Calculated properties

Cd2HgMgTe4 (space group I-42m) by r2SCAN+rVV10 -> cell volume 549.0 Å³, number of formula units Z 2
Ag2RuSc3 (space group P4/mmm) by r2SCAN+rVV10 -> cell volume 110.6 Å³, number of atoms in the cell 6
GaGe3N5 (space group P1) by r²SCAN -> cell volume (Z = 1) 109.9 Å³, volume per atom 12.21 Å³
NaZn2HP2O8 (space group P-1) by r2SCAN+rVV10 -> cell volume 350.6 Å³, number of formula units Z 2